Calculated properties

| crystal | space group | method | result |
|---|---|---|---|
| La3Al2CrO9 (lanthanum aluminum chromium oxide) | P-3m1, no. 164 | r2SCAN + spin-orbit coupling | magneto-crystalline anisotropy energy E_MCA 0.010 meV per magnetic atom |
| intermetallic CoNi15Zn4 | P4/mmm, no. 123 | r2SCAN + spin-orbit coupling | magneto-crystalline anisotropy energy E_MCA 0.015 meV per magnetic atom; hardness parameter κ 0.89; BH_max limit 57 kJ/m³; spin part of the magnetisation 0.53 T |